DFT results

Compound, Symmetry, System, Theory, Result
Ca5In6, Immm, -, r2SCAN meta-GGA, reflectance (450 nm) 56 %; reflectance (550 nm) 55 %; reflectance (633 nm) 65 %; reflectance (650 nm) 67 %
Hf3SiO8, I-42m, "Al on Si's site, in the growth that favours it most", r2SCAN with HSE06 band edges, formation energy with Fermi level in mid gap -0.88 eV
Au5Zn2Al3, "P-1, triclinic", -, r2SCAN meta-GGA, volume 17 Å³/atom
Gd2H2Br3Cl, "P3m1, trigonal", -, HSE06 hybrid DFT, calculated band gap 4.8 eV